Simulation summary

* AgCuIn6Pd8 [I4/mmm, no. 139]: r²SCAN cell volume V 537.7 Å³, number of formula units Z 2
* Ba5SrSO5 [Cm]: GGA-PBEsol unit-cell volume (24 atoms) 523.6 Å³
* Br2Cl2In3O4Sc [Fmm2, no. 42]: LDA cell volume V (48 atoms) 922.7 Å³
* N8Y5Zr3 [R-3m, no. 166]: r²SCAN unit-cell volume (hexagonal axes, 48 atoms) 647.0 Å³, volume per atom 13.48 Å³
* zinc-blende SiGe [F-43m]: SevenNet-l3i5 (machine-learned potential) conventional cell volume 174.9 Å³, number of formula units Z 4
* C4Nb2TiW [Cm, no. 8]: HSE06 cell volume 175.0 Å³, number of atoms in the cell 16
* RbSc4Zr3N8 [P63/mmc]: r²SCAN cell volume 406.7 Å³, number of formula units Z 2, volume per atom 12.71 Å³
* AuAg [Pmmn]: LDA cell volume V 65.85 Å³, number of formula units Z 2
* Hf5Sn3C [P63/mcm]: r²SCAN cell volume V (18 atoms) 350.1 Å³
* Li3NaO12Ta4 [R32, no. 155]: GGA-PBEsol cell volume (hexagonal axes) 655.7 Å³, number of atoms in the cell 60, volume per atom 10.93 Å³
* MoReS4 [Amm2, no. 38]: r2SCAN+D3(BJ) volume of the conventional unit cell 215.7 Å³, number of atoms in the cell 12
* BiPd [P63/mmc, no. 194]: GGA-PBE unit cell volume (Z = 2) 93.04 Å³, volume per atom 23.26 Å³